{"formula": "Pd6Ag5Sn", "sg": "P2/m, no. 10", "xc": "DFT (r2SCAN)", "main component V_zz of the EFG tensor at Sn [×10²¹ V/m²]": -5.41, "tin electric field gradient (EFG) asymmetry parameter": 0.36}
{"formula": "CrFe2AlC", "sg": "P4/mmm, no. 123", "xc": "DFT (r2SCAN)", "main component V_zz of the EFG tensor at Cr [×10²¹ V/m²]": -12.2, "chromium electric field gradient (EFG) asymmetry parameter": 0.02, "magnitude of the Cr quadrupole coupling constant [MHz]": 44.3, "highest Cr NQR frequency [MHz]": 22.2, "main component V_zz of the EFG tensor at Fe [×10²¹ V/m²]": -10.3, "iron electric field gradient (EFG) asymmetry parameter": 0.25}